DFT results

Within HSE06, Mg2CdZn2Se5 (I-4m2) (+3.6% uniaxial strain along [100]) is found to have a V/N of 25.8 A^3/atom.

Within HSE06, Sc2PdZn (P4/mmm) is found to have an average DOS within approximately ±0.4 eV of the Fermi level of 0.508 states/eV per atom.

the CuRbO2(100) surface (C2/c, No. 15) (9.6 Å film) was studied in r2SCAN, where its surface ionization energy equals 5.12 eV.

Ga3CuCo2 (P4/mmm, No. 123) was studied in r2SCAN (remark: metallic, and in good metals electrons carry most of the heat), where its bulk-to-shear modulus ratio equals 2.41, its vl equals 5.30 km s⁻¹, its S-wave velocity VS equals 2.74 km s⁻¹, its mean acoustic wave velocity equals 3.06 km s⁻¹, its θ_Debye equals 397 K and its lower limit of lattice thermal conductivity equals 1.1 W m-1 K-1.

ZnAl2SiN4 (P-42m) was studied in r2SCAN, where its V/N equals 10.3 A^3/atom.

Os-189 Mossbauer data on OsMnSb2O6 (P2_1/c, No. 14) was studied in r2SCAN, where its Os isomer shift relative to a ¹⁸⁹Ir source equals 1.11 mm/s.

Within HSE06, VNbEu2O6 (P2_1/c, No. 14) is found to have a computed E_gap of 0.60 eV.

Conduction electrons in C10H26IKN2O6 (P-1, No. 2) was studied in r²SCAN with spin–orbit coupling, where its Seebeck coefficient at 900 K and a carrier concentration of 1e+18 cm⁻³ equals -780 μV K⁻¹, its Seebeck coefficient at 900 K and a carrier concentration of 1e+19 cm⁻³ equals -581 μV K⁻¹, its Seebeck coefficient at 900 K and a carrier concentration of 1e+20 cm⁻³ equals -383 μV K⁻¹ and its Seebeck coefficient at 900 K and a carrier concentration of 1e+21 cm⁻³ equals -182 μV K⁻¹.

inverse Heusler AlFeMn2 (F-43m, No. 216) was studied in PBEsol+DMFT, where its largest long-lived d-shell local moment in the paramagnetic state equals 2.076 Bohr magnetons and its max. instantaneous d moment equals 2.665 Bohr magnetons.

Within HISS, C16H24B2P2 (P-1, No. 2) (at 0.5 GPa) (remark: doubtful) is found to have a mh* (harmonic average over directions) of 2.072 m_0.

GaBi2O5 (C2/c, No. 15) was studied in r2SCAN, where its density of states at the Fermi energy equals 0.083 per eV per atom.

Ni3LiNa2O6 (P-1, No. 2) was studied in r²SCAN+U shifted to the HSE06 gap, where its computed absorption onset energy minus bandgap equals 0.21 eV, its direct-transition absorption onset at α = 10 × 10⁴ cm⁻¹ equals 2.67 eV, its direct-transition absorption coefficient α(589 nm) equals 0.00 per μm and its photovoltaic efficiency limit of a 0.5 μm film from direct optical transitions equals 13.3 %.

Y3P2Te (P-3m1, No. 164) was studied in r2SCAN, where its reflectance trough wavelength equals 740 nm and its reflectivity at the bottom of the spectral dip equals 22 %.

Al2InFe (I4/mmm, No. 139) was studied in PBEsol, where its lowest optical phonon frequency at Γ (imaginary shown as negative) equals 75.34 cm^-1.

A Ge-on-Sn substitution (8-fold site) in Sn3Sc4Y2O2 (I4/mmm, No. 139) (1 in 9) was studied in PBEsol (remark: doubtful: it relaxed to a cell whose proportions differ from the given one's by over 8%), where its average DOS within approximately ±0.4 eV of the Fermi level equals 0.510 states/eV per atom.

Conduction electrons in NaAuS2O8 (P2_1/c, No. 14) was studied in r²SCAN with spin–orbit coupling (remark: The electrons are so heavy that they may hop rather than move in bands, which the calculation assumes), where its maximum PF/τ at room temperature equals 5.7 ×10¹⁰ W/(m K² s), its maximum PF/τ at 600 K equals 3.6 ×10¹⁰ W/(m K² s) and its maximum PF/τ at 900 K equals 2.5 ×10¹⁰ W/(m K² s).

Li on Ca's site in CaAl2O4 (P21/m) was studied in DD-RSH-CAM (remark: further charges may be stable), where its acceptor ionization energy (0/-) equals 2.10 eV and its (0/-) CTL below the CBM equals 6.68 eV.

Within PBE0, a defect pair of a vacancy on the Y sublattice and a Hf-on-Y substitution in bixbyite Y2O3 (remark: the host may rearrange around Hf_Y–v_Y(+1)) is found to have a (+/2-) CTL above the VBM of 1.94 eV.

Within HSE06, ordered Cs2Rb0.5Na0.5Bi (P-6m2, No. 187) is found to have a computed E_gap of 0.26 eV.

I4/mcm Ta2Si(101) on I4/mmm La2BiO2(103) was studied in r²SCAN+rVV10, where its work of separation equals 1.89 J/m², its smallest cross-interface atomic separation equals 1.98 angstrom and its contact potential difference equals 0.630 eV.

C12H20N10O6Zn (P-1) was studied in r²SCAN+rVV10, where its mean Bader basin volume V_Bader of Zn equals 8.9 Å^3, its mean Bader basin volume V_Bader of C equals 9.8 Å^3, its mean Bader basin volume V_Bader of O equals 17.7 Å^3, its mean Bader basin volume V_Bader of N equals 13.7 Å^3 and its mean Bader basin volume V_Bader of H equals 3.4 Å^3.

Within r²SCAN with HSE06 band edges, a vacancy on the O sublattice in Au2Se4O11 (C2/c, No. 15) (site 8f at 0.13 0.05 0.75) (remark: further charges may be stable) is found to have a (2+/+) CTL above the VBM of 1.13 eV, a (2+/+) CTL below the CBM of 1.85 eV, a (+/0) CTL above the VBM of 1.62 eV and a donor ionization energy (+/0) of 1.36 eV.

Conduction electrons in PdNi3TiZr2As4 (Pm, No. 6) was studied in HSE06 with spin–orbit coupling, where its Seebeck coefficient at 600 K and a carrier concentration of 1e+18 cm⁻³ equals -6 μV K⁻¹, its Seebeck coefficient at 600 K and a carrier concentration of 1e+19 cm⁻³ equals -7 μV K⁻¹, its Seebeck coefficient at 600 K and a carrier concentration of 1e+20 cm⁻³ equals -15 μV K⁻¹ and its Seebeck coefficient at 600 K and a carrier concentration of 1e+21 cm⁻³ equals -63 μV K⁻¹.

GeO2 (Ama2) was studied in r2SCAN, where its volumetric mass density equals 3.543 g/cm^3, its avg. NN distance rNN equals 1.746 angstrom, its unit-cell edge length a equals 8.609 angstrom, its c-axis lattice parameter equals 5.081 angstrom and its mean distance between the germanium site and the 4 closest atoms equals 1.747 angstrom. As measured, GeO2 (tetragonal, P42/mnm) has a density of 6.28 g/cm³ (single crystal).

Within r²SCAN+rVV10, a MoC (10-10) (P-6m2)/Cs2P3 (100) (Fmmm) stack is found to have a smallest cross-interface atomic separation of 1.78 angstrom and an interface dipole of 3.37 eV.

Within PBEsol, cubic TaRbO3 is found to have a lowest optical phonon frequency at Γ (imaginary shown as negative) of -63.10 cm^-1.

the ordered K0.5Na0.5CdSb(11-20) surface (P-3m1, No. 164) (9.6 Å film) was studied in PET-OMAD-S (machine-learned potential), where its surface energy σ equals 0.30 J/m².

CrHf2B2 (P4/mbm, No. 127) was studied in r2SCAN, where its V/N equals 12.8 A^3/atom.

Within r2SCAN, Zr6C3ON2 (C2/m, No. 12) is found to have an imaginary part of the interband dielectric function at 3 eV of 4.5 and an imaginary part of the interband dielectric function at 5 eV of 7.5.

PbAgY (P-62m, No. 189) was studied in r2SCAN, where its plasma frequency equals 1.28 eV, its √⟨v_F²⟩ equals 3.47 ×10⁵ m/s, its ρ0 × λ equals 109 ×10⁻¹⁶ Ω m², its smallest principal plasma frequency equals 1.04 eV, its highest plasma frequency ωp in any direction equals 1.67 eV and its figure of merit ρλ along the optimal transport axis equals 69.9 ×10⁻¹⁶ Ω m².

a MoO2 (101) (P4_2/mnm)/Na2Te (110) (Fm-3m) stack was studied in r²SCAN+rVV10 (remark: this method failed a lab check: work of separation), where its work of separation equals 0.98 J/m².

CeTeF (P6_3/mmc, No. 194) was studied in LDA, where its computed E_gap equals 0.00 eV.